| Formula | Symmetry | Case | Functional | Remark | Result |
|---|---|---|---|---|---|
| Ag4AuZn10 | C2/m | - | DFT-r2SCAN | - | Ag-4d N(E_F) per eV per Ag atom 0.034; Au-5d N(E_F) per eV per Au atom 0.054; Zn-3d N(E_F) per eV per Zn atom 0.005 |
| Cl14K6Tl3 | P3 | - | r2SCAN+rVV10 | - | m_h* (ab plane) 24 m₀; m_h* along c 42 m₀ |
| Br12Cu5Li | C2/m | - | r2SCAN+rVV10 | - | principal component of the electric field gradient at the lithium site 0.145 ×10²¹ V/m²; η of the EFG at Li 0.01; Li quadrupolar coupling magnitude 0.140 MHz; highest Li NQR frequency 0.070 MHz |
| Cd3HgS2Te2 | P3m1 | +2% axial strain in the [0001] direction | DFT-r2SCAN | - | a 4.371 Å; unit-cell parameter c 14.71 Å; calculated density 5.847 g/cm^3; mean nearest-neighbor separation 2.637 Å; d_min(Cd–first shell) 2.557 Å; d_max from Cd to its first coordination shell 2.870 Å |
| BaLaNi2Sb2 | P-3m1 | - | r2SCAN+rVV10 | - | maximum ρλ over the transport axes 790 ×10⁻¹⁶ Ω m² |
| Ba2GeZn | R3m | - | DFT-PBEsol | - | softest optical mode frequency at q = 0 (negative if unstable) 53.03 cm⁻¹ |
| Ag4La5Sc | P4/mmm | - | DFT-r2SCAN | - | C11 69.6 GPa; C12 40.7 GPa; C13 42.0 GPa; C33 63.6 GPa; C44 23.1 GPa; C66 24.0 GPa |
| Cs2F6Pd | Fm-3m | conduction electrons | r2SCAN + spin-orbit coupling | The electrons are so heavy that they may hop rather than move in bands, which the calculation assumes | absolute Seebeck coefficient S(T = 600 K) at doping level N = 1e+18 cm⁻³ -798 μV K⁻¹; absolute Seebeck coefficient S(T = 600 K) at doping level N = 1e+19 cm⁻³ -599 μV K⁻¹; absolute Seebeck coefficient S(T = 600 K) at doping level N = 1e+20 cm⁻³ -401 μV K⁻¹; absolute Seebeck coefficient S(T = 600 K) at doping level N = 1e+21 cm⁻³ -202 μV K⁻¹ |
| amorphous 81ZnO-19In2O3 (mol%) | - | - | r2SCAN+rVV10 | a learned potential made the glass | mass density (ρ) 6.11 g/cm^3 |
| Ag3InS3 | P21/c | - | DFT-r2SCAN | - | ΔE_hull 50 meV atom⁻¹; crystal binding energy relative to isolated atoms 3.17 eV per atom; calculated density 5.79 g/cm^3 |
| amorphous 50TiO2-36ZrO2-14SiO2 (mol%) | - | - | r2SCAN+rVV10 | a learned potential made the glass | κ_min (Cahill-Pohl, 300 K) 1.1 W/(m·K); Cahill minimum lattice thermal conductivity κ_min at high temperature 1.3 W/(m·K); longitudinal sound velocity v_l 6.19 km s⁻¹; shear sound velocity 3.25 km s⁻¹ |
| P2S6Zn2 | C2/m | - | r2SCAN+rVV10 | - | largest phonon frequency in the Brillouin zone 606 cm⁻¹; maximum longitudinal phonon frequency at the Gamma point 600 cm⁻¹; average phonon frequency 255 cm⁻¹; Debye temperature from the mean lattice vibrational frequency 489 K; width of the largest phonon bandgap 106 cm⁻¹; zero-point energy correction 47.4 meV atom⁻¹ |
| NbAuAl2 | P4/mmm | +2% biaxial strain in the (100) plane | DFT-r2SCAN | - | density of states within about 0.2 eV of the Fermi energy 0.313 states/eV per atom; mean carrier speed at the Fermi energy 5.139 10⁵ m/s; ΔE vs. the undeformed cell 8.954 meV atom⁻¹; mean in-plane normal stress in the tension-positive convention 4.322 GPa |
| amorphous Y40O60 | - | N in an interstitial position, average over sites, Fermi level at the valence band maximum, referenced to the N2 molecule | DFT-HSE06 | this method failed its lab check; a learned potential made the glass | formation energy E^f[X^q] at q = +1 1.26 eV; formation energy E^f[X^q] at q = 0 3.24 eV; formation energy E^f[X^q] at q = -1 5.64 eV; formation energy E^f[X^q] at q = -2 9.12 eV; formation energy E^f[X^q] at q = -3 11.80 eV |
| Ge4Te3Se | R3m | electrons | HSE06 + spin-orbit coupling | - | (S²σ/τ)_max at T = 300 K 9.9 ×10¹⁰ W/(m K² s); (S²σ/τ)_max at T = 600 K 41 ×10¹⁰ W/(m K² s); (S²σ/τ)_max at T = 900 K 88 ×10¹⁰ W/(m K² s) |
| LaLuSSe | Cm | - | DFT-HSE06 | - | V/N 23.6 A^3/atom |
| Ga9YZr2 | P4/mmm | - | DFT-r2SCAN | - | reflectivity for light of wavelength 450 nm 64 %; reflectivity for light of wavelength 550 nm 61 %; reflectivity for light of wavelength 633 nm 59 %; reflectivity for light of wavelength 650 nm 59 % |
| fluorite-type H2Sm | - | - | DFT-r2SCAN | - | avg. Bader charge (Sm) 1.61 e; avg. Bader charge (H) -0.80 e |
| LiU3O8 | Amm2 | - | r2SCAN+U | - | rms vibrational amplitude of lithium along a single axis at T = 298 K 0.112 Å; rms vibrational amplitude of uranium along a single axis at T = 298 K 0.060 Å; rms vibrational amplitude of oxygen along a single axis at T = 298 K 0.098 Å |
| MgNb3Ru4 | I4/mmm | - | DFT-r2SCAN | - | Δ_SC 0.60 meV; relative width of the superconducting gap distribution 110 %; London penetration depth λ_L 74 nm; superconducting coherence length 86 nm; Sommerfeld constant γ including the electron-phonon factor (1 + λ) 13 mJ/(K² mol of formula units); sum of the spin-up and spin-down DOS at the Fermi energy 0.41 per eV per atom |
| PtSiY2 | P21/m | - | DFT-r2SCAN | - | V/N 22.5 A^3/atom |
| MnO6P2 | C2/c | - | r2SCAN+U | without LO-TO splitting | maximum zone-center phonon frequency (no LO-TO splitting) 1258 cm⁻¹ |
| Ca2Zn3Ga | Fmmm | - | DFT-r2SCAN | - | small-sphere absorption in water over the 400–700 nm range 38 μm²/μm³; small-sphere absorption in water over the 700–1350 nm range 3.3 μm²/μm³ |
| C2GaMgV4 | P-6m2 | - | DFT-PBEsol | - | softest optical mode frequency at q = 0 (negative if unstable) 91.51 cm⁻¹ |